First-principles data

| Formula | Symmetry | Functional | Result |
|---|---|---|---|
| B₂CoIr₂Lu | Cmmm | r2SCAN meta-GGA | main component Vzz of the EFG tensor at Lu 14.0 ×10²¹ V/m²; asymmetry parameter of the electric field gradient at Lu 0.83; magnitude of e²qQ/h at the Lu site 1183 MHz; highest nuclear quadrupole resonance frequency of lutetium 235 MHz; main component Vzz of the EFG tensor at Co -1.29 ×10²¹ V/m²; asymmetry parameter of the electric field gradient at Co 0.42 |
| Be₂Cl₆Mn | C2/c | r2SCAN+U | main component Vzz of the EFG tensor at Be 0.085 ×10²¹ V/m²; asymmetry parameter of the electric field gradient at Be 0.85; magnitude of e²qQ/h at the Be site 0.109 MHz; highest nuclear quadrupole resonance frequency of beryllium 0.060 MHz; main component Vzz of the EFG tensor at Mn -1.85 ×10²¹ V/m²; asymmetry parameter of the electric field gradient at Mn 0.81 |
| GaIn₆Mg₁₂ | R3̄ | r2SCAN meta-GGA | main component Vzz of the EFG tensor at In -4.09 ×10²¹ V/m²; asymmetry parameter of the electric field gradient at In 0.98; magnitude of e²qQ/h at the In site 76.3 MHz; highest nuclear quadrupole resonance frequency of indium 11.7 MHz; main component Vzz of the EFG tensor at Ga -5.09 ×10²¹ V/m²; asymmetry parameter of the electric field gradient at Ga 0.00 |
| Cl₇CuRb₂ | I4/mmm | r2SCAN+rVV10 | main component Vzz of the EFG tensor at Rb -0.06 ×10²¹ V/m²; asymmetry parameter of the electric field gradient at Rb 0.00; magnitude of e²qQ/h at the Rb site 0.193 MHz; highest nuclear quadrupole resonance frequency of rubidium 0.096 MHz; main component Vzz of the EFG tensor at Cu -11.4 ×10²¹ V/m²; asymmetry parameter of the electric field gradient at Cu 0.00 |
| HfTi2Si | Cmcm | r2SCAN meta-GGA | main component Vzz of the EFG tensor at Hf -15.7 ×10²¹ V/m²; asymmetry parameter of the electric field gradient at Hf 0.66; magnitude of e²qQ/h at the Hf site 1278 MHz; highest nuclear quadrupole resonance frequency of hafnium 261 MHz; main component Vzz of the EFG tensor at Ti 1.44 ×10²¹ V/m²; asymmetry parameter of the electric field gradient at Ti 0.35 |
| C28H30MnN6O8S2 | P-1 | r2SCAN+rVV10 | main component Vzz of the EFG tensor at Mn -1.73 ×10²¹ V/m²; asymmetry parameter of the electric field gradient at Mn 0.99; magnitude of e²qQ/h at the Mn site 13.8 MHz; highest nuclear quadrupole resonance frequency of manganese 3.67 MHz; main component Vzz of the EFG tensor at S 20.9 ×10²¹ V/m²; asymmetry parameter of the electric field gradient at S 0.07 |
| PdTbZn | P6̄2m | r2SCAN meta-GGA | main component Vzz of the EFG tensor at Zn 1.16 ×10²¹ V/m²; asymmetry parameter of the electric field gradient at Zn 0.94; magnitude of e²qQ/h at the Zn site 3.42 MHz; highest nuclear quadrupole resonance frequency of zinc 0.912 MHz |
| KOH·H2O | P21/c | r2SCAN meta-GGA | main component Vzz of the EFG tensor at K -1.04 ×10²¹ V/m²; asymmetry parameter of the electric field gradient at K 0.45; magnitude of e²qQ/h at the K site 1.51 MHz; highest nuclear quadrupole resonance frequency of potassium 0.782 MHz |
| BaGe₂Rh₂ | Fddd | r2SCAN meta-GGA | main component Vzz of the EFG tensor at Ba 10.4 ×10²¹ V/m²; asymmetry parameter of the electric field gradient at Ba 0.63; magnitude of e²qQ/h at the Ba site 59.1 MHz; highest nuclear quadrupole resonance frequency of barium 31.5 MHz; main component Vzz of the EFG tensor at Rh -2.39 ×10²¹ V/m²; asymmetry parameter of the electric field gradient at Rh 0.78 |
| VCuZn6 | Amm2 | r2SCAN meta-GGA | main component Vzz of the EFG tensor at V -1.84 ×10²¹ V/m²; asymmetry parameter of the electric field gradient at V 0.65; magnitude of e²qQ/h at the V site 2.32 MHz; highest nuclear quadrupole resonance frequency of vanadium 0.474 MHz; main component Vzz of the EFG tensor at Cu 1.35 ×10²¹ V/m²; asymmetry parameter of the electric field gradient at Cu 0.56 |
| NiRh₂ | P4/nmm | r2SCAN meta-GGA | main component Vzz of the EFG tensor at Ni -2.21 ×10²¹ V/m²; asymmetry parameter of the electric field gradient at Ni 0.00; magnitude of e²qQ/h at the Ni site 8.64 MHz; highest nuclear quadrupole resonance frequency of nickel 4.32 MHz |
| Au₂SiSrTe₄ | I222 | r2SCAN+rVV10 | main component Vzz of the EFG tensor at Sr -3.77 ×10²¹ V/m²; asymmetry parameter of the electric field gradient at Sr 0.36; magnitude of e²qQ/h at the Sr site 27.8 MHz; highest nuclear quadrupole resonance frequency of strontium 4.59 MHz; main component Vzz of the EFG tensor at Si 0.58 ×10²¹ V/m²; asymmetry parameter of the electric field gradient at Si 0.90 |
| BaCu₄P₂Sn | P4/mmm | r2SCAN meta-GGA | main component Vzz of the EFG tensor at Ba -4.40 ×10²¹ V/m²; asymmetry parameter of the electric field gradient at Ba 0.00; magnitude of e²qQ/h at the Ba site 25.1 MHz; highest nuclear quadrupole resonance frequency of barium 12.6 MHz; main component Vzz of the EFG tensor at Cu -5.02 ×10²¹ V/m²; asymmetry parameter of the electric field gradient at Cu 0.01 |
| PSe₃Zr₃ | P2₁/m | r2SCAN meta-GGA | main component Vzz of the EFG tensor at P 0.54 ×10²¹ V/m²; asymmetry parameter of the electric field gradient at P 0.55 |
| Ba₂Sr₂Zn₃ | R3̄m | r2SCAN meta-GGA | main component Vzz of the EFG tensor at Ba -1.29 ×10²¹ V/m²; asymmetry parameter of the electric field gradient at Ba 0.00; magnitude of e²qQ/h at the Ba site 7.38 MHz; highest nuclear quadrupole resonance frequency of barium 3.69 MHz; main component Vzz of the EFG tensor at Sr 3.23 ×10²¹ V/m²; asymmetry parameter of the electric field gradient at Sr 0.00 |
| IO₇VZn₂ | Pc | r2SCAN meta-GGA | main component Vzz of the EFG tensor at V 2.28 ×10²¹ V/m²; asymmetry parameter of the electric field gradient at V 0.48; magnitude of e²qQ/h at the V site 2.86 MHz; highest nuclear quadrupole resonance frequency of vanadium 0.599 MHz; main component Vzz of the EFG tensor at I -54.3 ×10²¹ V/m²; asymmetry parameter of the electric field gradient at I 0.07 |